DFT results

rhombohedral La2CuFeO6 (space group R-3) | r2SCAN | volumetric mass density: 6.99 g/cm3 | formation energy with respect to competing phases: -24 meV per atom | cohesive energy per atom: 5.90 eV atom⁻¹